Q: What does r2SCAN+U+rVV10 give for NiCo<sub>3</sub>O<sub>8</sub> (nickel cobalt oxide) (space group R-3m, no. 166)?
A: The vibrational entropy (50 K) is 7 J/(mol K), the vibrational entropy (100 K) is 26 J/(mol K), the vibrational entropy (200 K) is 85 J/(mol K), the vibrational entropy (298 K) is 152 J/(mol K), the vibrational entropy (600 K) is 318 J/(mol K) and the vibrational entropy (1000 K) is 461 J/(mol K).

Q: What does r2SCAN, harmonic, at constant volume give for the Ni-Ir-Sn compound Ni<sub>8</sub>Ir<sub>18</sub>Sn (space group Immm, no. 71)?
A: The harmonic heat capacity at 298 K by r2SCAN is 640 J/(mol K).

Task: estimate the DFT-PBEsol result for the Rh-Cu compound Rh<sub>3</sub>Cu (space group P4/mmm, no. 123).
Answer: lowest optical phonon at the zone centre (negative if imaginary) 134.9 cm⁻¹, mean linear thermal expansion coefficient at 300 K 8.617 10⁻⁶/K, mean Grüneisen parameter at 300 K 2.110, heat capacity at constant pressure at 300 K 98.16 J/(mol K) and entropy at 298.15 K 124.20 J/(mol K)

Task: estimate the DFT (r2SCAN) result for the Ba-Au-In compound BaAu<sub>2</sub>In<sub>3</sub> (space group C2/m, no. 12).
Answer: energy above hull 26 meV/atom, cohesive energy 3.25 eV/atom, states at Fermi level 0.37 per eV per atom, unenhanced Sommerfeld coefficient 5.28 mJ/(mol K²), density 9.38 g/cm³ and formation energy with spin-orbit coupling -0.579 eV/atom

Q: What does r2SCAN+rVV10 give for FeTa<sub>2</sub>Se<sub>5</sub> (iron tantalum selenide) (space group Cmcm, no. 63)?
A: The energy above hull is 19 meV/atom, the cohesive energy is 5.17 eV/atom, the states at Fermi level is 0.09 per eV per atom, the unenhanced Sommerfeld coefficient is 1.60 mJ/(mol K²), the density is 7.59 g/cm³ and the formation energy with spin-orbit coupling is -0.778 eV/atom.

Task: estimate the DFT (r2SCAN) result for Y3CoGa (space group C2/m).
Answer: energy above hull 93 meV/atom, cohesive energy 4.27 eV/atom, states at Fermi level 0.58 per eV per atom, unenhanced Sommerfeld coefficient 6.85 mJ/(mol K²) and density 5.42 g/cm³

Q: What does PBEsol+DMFT give for Zr3IrRh2Zn3 (space group P-62m)?
A: The electronic heat capacity coefficient γ is 18.333 mJ/(mol K²).

Q: What does DFT (r2SCAN) give for Sr2Pt4Zn3Sn (space group P-4m2)?
A: The energy above hull is 38 meV/atom, the cohesive energy is 4.16 eV/atom, the states at Fermi level is 0.33 per eV per atom, the unenhanced Sommerfeld coefficient is 7.8 mJ/(mol K²), the density is 10.41 g/cm³ and the formation energy with spin-orbit coupling is -0.733 eV/atom.

Q: What does r2SCAN+rVV10 give for amorphous silicon aluminum magnesium strontium oxide (Al/(Si+Al+Mg+Sr) = 0.16, Mg/(Si+Al+Mg+Sr) = 0.16, Sr/(Si+Al+Mg+Sr) = 0.11) (remark: a learned potential made the glass)?
A: The vibrational entropy at 300 K is 1.89 k_B per atom and the zero-point energy is 93.8 meV/atom.

Task: estimate the PET-OMAD-S (machine-learned potential) result for TiSi2C3 (space group P3m1).
Answer: entropy at 298.15 K 68.64 J/(mol K)

Q: What does DFT (r2SCAN) give for the Ba-Ni-Sn compound BaNi<sub>2</sub>Sn<sub>2</sub> (space group C2/m, no. 12)?
A: The energy above hull is 37 meV/atom, the cohesive energy is 3.98 eV/atom, the states at Fermi level is 0.45 per eV per atom, the unenhanced Sommerfeld coefficient is 5.25 mJ/(mol K²), the density is 6.99 g/cm³ and the formation energy with spin-orbit coupling is -0.410 eV/atom.

Task: estimate the DFT (r2SCAN) result for Sm<sub>3</sub>(BO<sub>3</sub>)S<sub>3</sub> (space group P-1, no. 2).
Answer: vibrational entropy (50 K) 22 J/(mol K), vibrational entropy (100 K) 74 J/(mol K), vibrational entropy (200 K) 172 J/(mol K), vibrational entropy (298 K) 246 J/(mol K), vibrational entropy (600 K) 396 J/(mol K) and vibrational entropy (1000 K) 517 J/(mol K)